At the HSE06 level, oxygen on the nitrogen site paired with carbon on the gallium site (O_{N}–C_{Ga}) in hexagonal GaN shows a spin magnetic moment in the +2 charge state of 0 Bohr magnetons and a spin magnetic moment in the +1 charge state of 1 Bohr magnetons.
According to HSE06, a fluorine interstitial paired with titanium on the hafnium site (F_{i}–Ti_{Hf}) in monoclinic HfO2 (remark: the host may rearrange around Ti_Hf–F_i(0); Ti_Hf–F_i can rearrange into a lower defect) has a spin magnetic moment in the 0 charge state of 1 Bohr magnetons.